Calculated properties

formula  symmetry  functional  result
Hf2CoNi  Amm2  DFT-r2SCAN  convex hull distance ΔE_hull 64 meV/atom; atomization energy per atom 5.92 eV per atom; DOS at the Fermi level 0.63 per eV per atom; band-structure Sommerfeld coefficient γ_band 5.92 mJ/(mol K²); mass per unit volume 12.44 g cm⁻³; formation energy with SOC -0.403 eV per atom
Mn1 Rh5 Zn6  #71  DFT-r2SCAN  convex hull distance ΔE_hull 0.0 meV/atom; atomization energy per atom 3.73 eV per atom; DOS at the Fermi level 0.28 per eV per atom; band-structure Sommerfeld coefficient γ_band 8.0 mJ/(mol K²); mass per unit volume 9.89 g cm⁻³
Fr2Rb2CuO2  C2/m  r2SCAN+rVV10  convex hull distance ΔE_hull 5 meV/atom; DOS at the Fermi level 0.20 per eV per atom; band-structure Sommerfeld coefficient γ_band 3.29 mJ/(mol K²); mass per unit volume 4.37 g cm⁻³; formation energy with SOC -0.999 eV per atom
Cr1 In1 S3 Zr1  #63  DFT-r2SCAN  convex hull distance ΔE_hull 73 meV/atom; atomization energy per atom 4.55 eV per atom; DOS at the Fermi level 0.24 per eV per atom; band-structure Sommerfeld coefficient γ_band 3.42 mJ/(mol K²); mass per unit volume 4.64 g cm⁻³
Ca2IrGa6  C2/m  DFT-r2SCAN  convex hull distance ΔE_hull 65 meV/atom; atomization energy per atom 3.68 eV per atom; DOS at the Fermi level 0.25 per eV per atom; band-structure Sommerfeld coefficient γ_band 5.40 mJ/(mol K²); mass per unit volume 6.85 g cm⁻³; formation energy with SOC -0.531 eV per atom
Pt2 Sc7 Te2  #44  DFT-r2SCAN  convex hull distance ΔE_hull 3 meV/atom; atomization energy per atom 5.08 eV per atom; DOS at the Fermi level 0.74 per eV per atom; band-structure Sommerfeld coefficient γ_band 19.2 mJ/(mol K²); mass per unit volume 6.45 g cm⁻³; formation energy with SOC -1.064 eV per atom
Al2 Mn1  #15  DFT-r2SCAN  convex hull distance ΔE_hull 32 meV/atom; atomization energy per atom 3.70 eV per atom; DOS at the Fermi level 0.34 per eV per atom; band-structure Sommerfeld coefficient γ_band 2.40 mJ/(mol K²); mass per unit volume 4.27 g cm⁻³
Cu1 Ta2  #139  DFT-r2SCAN  convex hull distance ΔE_hull 79 meV/atom; atomization energy per atom 6.53 eV per atom; DOS at the Fermi level 0.72 per eV per atom; band-structure Sommerfeld coefficient γ_band 5.10 mJ/(mol K²); mass per unit volume 14.77 g cm⁻³; formation energy with SOC 0.073 eV per atom